vdW-DF2 run on Ti2RhSi2 (C2/m) finished: volume of the unit cell = 315.5 Å³, number of formula units Z = 4
HSE run on Cu2MgSnSe4 (I-4) finished: cell volume V = 389.0 Å³, number of atoms in the cell = 16
GGA-PBEsol run on LiNbSO6 (R3) finished: volume of the conventional unit cell (hexagonal axes) = 256.9 Å³, number of formula units Z = 3, volume per atom = 9.513 Å³
HSE run on Ti3In (Pm-3m) finished: unit cell volume = 71.43 Å³, number of atoms in the cell = 4
HSE run on Gd7Cu16ZnO32 (P1) finished: volume of the unit cell = 617.7 Å³, number of atoms in the cell = 56
GGA-PBEsol run on Cd3ZnS2Se2 (R3m) finished: volume of the conventional unit cell (hexagonal axes, 24 atoms) = 599.8 Å³
AM05 run on Nb4VCrC2N4 (Cm) finished: volume of the unit cell = 241.0 Å³, number of atoms in the cell = 24
r²SCAN run on ZnHgSSe (P2/m) finished: unit cell volume (8 atoms) = 161.5 Å³
HSE run on Ti3Mg5 (Pmmm) (remark: doubtful: it relaxed to a cell whose proportions differ from the given one's by over 8%) finished: volume of the unit cell (8 atoms) = 161.0 Å³
r²SCAN+rVV10 run on B8 BeTe finished: conventional cell volume = 76.80 Å³, number of formula units Z = 2, volume per atom = 19.20 Å³
GGA-PBE run on Cu2MgHfSe4 (P-3m1) finished: unit cell volume = 198.4 Å³, number of formula units Z = 1, volume per atom = 24.80 Å³
r²SCAN+U+rVV10 run on Rb2WBr2Cl4 (I4/mmm) finished: cell volume = 521.6 Å³, number of formula units Z = 2, volume per atom = 28.98 Å³
r²SCAN+rVV10 run on InBi (Pnnm) finished: unit cell volume = 285.8 Å³, number of formula units Z = 4, volume per atom = 35.73 Å³
MACE-MPA-0 (machine-learned potential) run on Nb6AlSnC2 (Fm-3m) finished: conventional cell volume (40 atoms) = 624.4 Å³
r²SCAN run on TeO2 (C2) (remark: doubtful: it relaxed to a cell whose proportions differ from the given one's by over 8%) finished: unit-cell volume (12 atoms) = 188.8 Å³
HSE run on LaPd3Ge (Imma) finished: unit cell volume (20 atoms) = 400.8 Å³
rigid-ion Morse (force field) run on BCT-ZnO finished: unit cell volume (8 atoms) = 97.16 Å³
PET-OMat-S (machine-learned potential) run on FeRh2In3 (P4/mmm) (remark: not the ground state) finished: unit cell volume = 100.3 Å³, number of formula units Z = 1
PBE0 run on zabuyelite (Li2CO3) (C2/c) finished: conventional cell volume (24 atoms) = 234.2 Å³, volume per atom = 9.760 Å³
GGA-PBEsol run on ScCuHfSe4 (Imma) finished: conventional cell volume = 626.9 Å³, number of atoms in the cell = 28, volume per atom = 22.39 Å³
GGA-PBEsol run on MnFe3 (P-6m2) finished: unit-cell volume (Z = 1) = 39.70 Å³
r²SCAN run on Ca3SiO (Imma) finished: unit-cell volume = 414.7 Å³, number of formula units Z = 4
r²SCAN run on LaF3 (Pm-3m) finished: volume of the unit cell = 101.6 Å³, number of atoms in the cell = 4, volume per atom = 25.41 Å³
GGA-PBE run on Ca2ScTaO6 (Pmm2) finished: volume of the conventional unit cell = 135.4 Å³, number of formula units Z = 1